First-principles data

With GGA-PBEsol, we obtain for a (210) slab of wurtzite-derived magnesium germanium nitride (remark: may be polar) a surface energy of 1.94 J/m².

With HSE, we obtain for Ga<sub>2</sub>BP<sub>3</sub> (space group No. 156) a theoretical band gap of 1.62 eV.

Calculations on InRhY<sub>4</sub> (space group No. 216) with r²SCAN yield a colour CIELAB (L*) of 77, a colour CIELAB (a*) of -3, a colour CIELAB (b*) of -4 and a colour CIELAB (C*) of 5.

Calculations on Ba<sub>2</sub>GeTe<sub>2</sub>Se<sub>2</sub> (space group No. 11) with r2SCAN+rVV10 yield a vibrational free energy (50 K) of 19 meV/atom, a vibrational free energy (100 K) of 11 meV/atom, a vibrational free energy (200 K) of -19 meV/atom, a vibrational free energy (298 K) of -61 meV/atom, a vibrational free energy (600 K) of -233 meV/atom and a vibrational free energy (1000 K) of -522 meV/atom.

With MS-B86bl, we obtain for B2 PdMn a density of states within about 0.4 eV of the Fermi level of 0.509 states/eV per atom and a largest spin moment on one atom of 4.133 μB. Experimentally, PdMn (CuAuI type, P4/mmm) has an ordered moment of 4.4 μB (for Mn, 298 K, neutron diffraction).

With r2SCAN+rVV10, we obtain for ReTe2 (space group P-1) a bulk over shear modulus of 1.47, a longitudinal sound speed of 2.99 km/s, a transverse sound speed of 1.78 km/s, a mean sound speed of 1.97 km/s, a Debye temperature of 199 K and a minimum lattice thermal conductivity of 0.42 W/(m K).

Calculations on Ga<sub>2</sub>AgCa<sub>6</sub> (space group No. 136) with r²SCAN yield an energy of formation of -0.31 eV per atom.

Calculations on HfNi7 (space group P-6m2) (+2.4% shear strain between [1-100] and [0001]) with GGA-PBEsol yield a density of states within about 0.2 eV of the Fermi level of 1.541 states/eV per atom, a spin polarisation near the Fermi level of -42.78 %, a largest spin moment on one atom of 0.322 μB, an energy relative to the unstrained cell of 1.289 meV/atom and a shear stress of 1.503 GPa.

With r2SCAN+rVV10, we obtain for the tetragonal MoO<sub>2</sub>(101)/tetragonal SnO<sub>2</sub>(101) interface a shortest distance across of 2.04 Å and an interface dipole of -2.10 eV.

Calculations on wurtz-stannite CdLi<sub>2</sub>GeS<sub>4</sub> with r²SCAN yield a rms displacement along one axis at 0 K (Li) of 0.092 Å, a rms displacement along one axis at 0 K (Cd) of 0.047 Å, a rms displacement along one axis at 0 K (Ge) of 0.042 Å and a rms displacement along one axis at 0 K (S) of 0.055 Å.

Calculations on IrPSe (space group No. 198) with r2SCAN+SOC yield a valence spin splitting of 38 meV, a conduction spin splitting of 0.00 meV and a conduction spin splitting coefficient α of 0.06 eV Å.

Calculations on orthorhombic silicon diarsenide with r2SCAN+D4 yield a density of 4.20 g/cm³ and an energy above competing phases of -30 meV/atom. In experiments on it, the density is 4.3 g/cm³.

With r2SCAN+rVV10, we obtain for TaPdNiTe<sub>3</sub> (space group No. 11) an interband ε2 (3 eV) of 13 and an interband ε2 (5 eV) of 8.7.

With r2SCAN+rVV10, we obtain for CrK<sub>2</sub>S<sub>3</sub> (space group No. 15) a mean electron mass of 2.20 electron masses.

With r2SCAN+rVV10 with HSE06 band edges, we obtain for hexagonal GaN(11-20) covered by fcc Cu(100) (remark: this method failed a lab check: a barrier's change between two metals on one substrate) an electron barrier of 1.15 eV and a hole barrier of 2.05 eV. In experiments on Cu on GaN, the Schottky barrier for electrons is 0.85 eV (XPS).

With r2SCAN+rVV10, we obtain for the tetragonal PrOI(001)/hexagonal CuAlO<sub>2</sub>(10-10) interface a work of separation of 0.268 J/m², a shortest distance across of 3.30 Å and an interface dipole of -0.182 eV.

Calculations on Bi<sub>2</sub>PrO<sub>4</sub>I (space group No. 123) with r²SCAN yield a highest polar longitudinal frequency of 509 cm-1.

Calculations on SnCu<sub>2</sub>STe<sub>2</sub> (space group No. 36) with LDA yield a density of states within about 0.4 eV of the Fermi level of 0.336 states/eV per atom.

With r²SCAN, we obtain for YbCsP<sub>2</sub>O<sub>7</sub> (space group No. 14) an electron mass (along b) of 30 m_e.

With r2SCAN+rVV10, we obtain for AlLa<sub>4</sub>Te<sub>3</sub> (space group No. 13) a nearest neighbours (La–Al) of 3.11 Å and a nearest neighbours (La–Te) of 3.22 Å.

Calculations on Ti2MnFe (space group P4/mmm) with r²SCAN yield a wavelength (dip in reflectance) of 650 nm and a reflectance (dip in reflectance) of 51 %.

Calculations on Cu5NiSn3Sb3 (space group R3) with PET-OMat-S (machine-learned potential) yield a volume of 19.1 Å³ per atom.

With r²SCAN, we obtain for CaMnTe2O8 (space group C2/m) (remark: doubtful: two programs disagree under PBEsol) a lowest optical phonon at the zone centre (negative if imaginary) of 98.00 cm⁻¹.

With r2SCAN with HSE06 band edges, we obtain for an aluminum dopant on a zinc site in chalcopyrite-type zinc silicon diphosphide a transition level above valence band (+1/0) of 1.95 eV and a transition level below conduction band (+1/0) of 0.04 eV. When ZnSiP2 (I-42d) is measured, the defect level below the conduction band is 0.041 eV (for Al, donor, conductivity and Hall effect).